Na2ZnSiS4 [No. 82], at the lattice parameters of Na2ZnSiSe4 | r2SCAN meta-GGA (remark: without LO-TO splitting) | highest optical phonon frequency at Γ: 465 cm^-1
Sr2TiO(PO4)2 [No. 9], chlorine replacing oxygen (ClO), 4a (0.0, 0.21, 0.0), allowed μ_i giving the lowest defect ΔH_f | r²SCAN with HSE06 band edges (remark: further charges may be stable) | formation energy in the +1 charge state with the Fermi level at the valence band maximum: -1.71 eV | formation energy in the 0 charge state with the Fermi level at the valence band maximum: 1.78 eV
MgMnP2O7 [No. 5] | r²SCAN+U | bulk-to-shear modulus ratio: 2.13 | speed of sound (longitudinal): 7.68 km/s | transverse speed of sound: 4.12 km/s | average sound velocity: 4.61 km/s | Θ_D: 616 K | minimum phonon thermal conductivity: 1.8 W/m-K
DyNiP [No. 194], (10-10)-oriented surface, 0.5 Dy (out of 2 Dy) termination above Ni (out of NiP), P (out of NiP), 1.5 Dy (out of 2 Dy) and NiP | r2SCAN meta-GGA | E_vac − E_F: 2.9 eV
ordered PdIn0.2Al0.8 [No. 123] | r2SCAN meta-GGA | resistivity × MFP, worst axis: 12.1 ×10⁻¹⁶ Ω m²
amorphous TiO2, Ag on Ti's site, mean over sites | HSE06 hybrid DFT (remark: this method failed its lab check; a learned potential made the glass) | effective on-site correlation energy U at charge -2: 0.23 eV
CaVF6 [C2/m] | r²SCAN+U | effective density of states in the valence band at 300 K: 2e+21 cm^-3 | separation of the two highest valence bands in the VBM spin channel: 2.65 eV | absolute energy difference between the majority- and minority-spin VBMs: 2.73 eV
ordered In0.25Al0.75As [No. 215] | r2SCAN meta-GGA (remark: signs depend on the cell's orientation) | electro-optical coefficient r41: -1.44 pm/V